Computed values

## Ge4Sc2Ta3 (Pnma)
r2SCAN, harmonic, at constant volume results
harmonic heat capacity at 298 K by r2SCAN: 209.7 J/(mol K)

## BaCuNi (P21/m)
r2SCAN+rVV10 results
energy above hull: 70 meV/atom
cohesive energy: 3.70 eV/atom
states at Fermi level: 0.65 per eV per atom
unenhanced Sommerfeld coefficient: 4.59 mJ/(mol K²)
density: 5.10 g/cm³

## AlCo4Ti5 (P4/mmm), under biaxial strain of -1% in the (110) plane
PBEsol+DMFT results
electronic heat capacity coefficient γ: 51.87 mJ/(mol K²)

## beta-AuTi3 (Pm-3n)
r2SCAN results
lowest optical phonon at the zone centre (negative if imaginary): 106.1 cm⁻¹
mean linear thermal expansion coefficient at 300 K: 9.045 10⁻⁶/K
mean Grüneisen parameter at 300 K: 1.685
heat capacity at constant pressure at 300 K: 96.84 J/(mol K)
entropy at 298.15 K: 124.64 J/(mol K)

## Sc2IrCo (Fm-3m), (110) surface, 6.7 Å film
PBEsol+DMFT results
electronic heat capacity coefficient γ: 14.804 mJ/(mol K²)

## Cu2PtY8 (C2/m)
r2SCAN results
energy above hull: 48 meV/atom
cohesive energy: 4.54 eV/atom
states at Fermi level: 0.75 per eV per atom
unenhanced Sommerfeld coefficient: 19.4 mJ/(mol K²)
density: 5.96 g/cm³
formation energy with spin-orbit coupling: -0.312 eV/atom

## FeNbS5 (P21/m)
r2SCAN+rVV10 results
vibrational entropy (50 K): 13.3 J/(mol K)
vibrational entropy (100 K): 49.0 J/(mol K)
vibrational entropy (200 K): 124.6 J/(mol K)
vibrational entropy (298 K): 182.7 J/(mol K)
vibrational entropy (600 K): 296.8 J/(mol K)
vibrational entropy (1000 K): 384.3 J/(mol K)

## LaY3 (Cmmm)
r2SCAN results
energy above hull: 59 meV/atom
cohesive energy: 4.01 eV/atom
states at Fermi level: 1.33 per eV per atom
unenhanced Sommerfeld coefficient: 12.52 mJ/(mol K²)
density: 4.89 g/cm³

## CuNi8 (I4/mmm)
PBEsol+DMFT results
electronic heat capacity coefficient γ: 179.46 mJ/(mol K²)

## Ge2Li3Pt2 (R-3m)
r2SCAN results
energy above hull: 0.0 meV/atom
cohesive energy: 4.08 eV/atom
states at Fermi level: 0.30 per eV per atom
unenhanced Sommerfeld coefficient: 4.97 mJ/(mol K²)
density: 8.84 g/cm³
formation energy with spin-orbit coupling: -0.650 eV/atom

## MgNiPtZn (F-43m), on the lattice of MgIrPtZn
PBEsol+DMFT results
electronic heat capacity coefficient γ: 6.132 mJ/(mol K²)

## CaSn5 (Cmmm)
r2SCAN results
energy above hull: 127 meV/atom
cohesive energy: 3.21 eV/atom
states at Fermi level: 0.46 per eV per atom
unenhanced Sommerfeld coefficient: 6.54 mJ/(mol K²)
density: 6.29 g/cm³
formation energy with spin-orbit coupling: -0.147 eV/atom

## Ba4CuPd2 (Cm)
r2SCAN results
energy above hull: 59 meV/atom
cohesive energy: 3.22 eV/atom
states at Fermi level: 0.52 per eV per atom
unenhanced Sommerfeld coefficient: 8.61 mJ/(mol K²)
density: 5.42 g/cm³

## Al6Cu5 (Immm)
r2SCAN results
energy above hull: 49 meV/atom
cohesive energy: 3.91 eV/atom
states at Fermi level: 0.23 per eV per atom
unenhanced Sommerfeld coefficient: 5.8 mJ/(mol K²)
density: 5.31 g/cm³

## non-crystalline Ti42Zr22N36 (at.%)
r2SCAN results
remark: a learned potential made the glass
states at Fermi level: 0.59 per eV per atom
bare Sommerfeld coefficient: 1.7 ×10⁻⁴ k_B/K per atom

## FeMn2Pt (P4/mmm)
PBEsol+DMFT results
electronic heat capacity coefficient γ: 74.60 mJ/(mol K²)